FrCm$_{2}$F$_{8}$ (C2/m, #12)
functional: r²SCAN
E_above_hull: 0.0 meV per atom
density of states at the Fermi level: 0.62 per eV per atom
γ$_{bare}$: 1.74 ×10⁻⁴ k_B/K per atom
crystal density: 7.97 g cm⁻³
total magnetization: 13 μB per formula unit
formation energy E$_{f}$ calculated with spin–orbit coupling (SOC): -3.740 eV/atom

CNb$_{2}$Sb (P6$_{3}$/mmc, #194), at the lattice parameters of Hf$_{2}$CSb
functional: PBEsol+DMFT
Sommerfeld coefficient γ: 9.628 mJ/(mol K²)

Hf$_{5}$Pd$_{3}$ (P4/mmm, #123)
functional: r²SCAN
E_above_hull: 30 meV per atom
E$_{coh}$: 6.04 eV/atom
density of states at the Fermi level: 0.73 per eV per atom
γ$_{bare}$: 13.84 mJ/(mol K²)
crystal density: 13.18 g cm⁻³
formation energy E$_{f}$ calculated with spin–orbit coupling (SOC): -0.529 eV/atom

Ba$_{4}$InP$_{4}$ (P4$_{2}$/nmc, #137)
functional: r²SCAN+rVV10
E_above_hull: 117 meV per atom
E$_{coh}$: 3.92 eV/atom
density of states at the Fermi level: 0.87 per eV per atom
γ$_{bare}$: 18.54 mJ/(mol K²)
crystal density: 4.43 g cm⁻³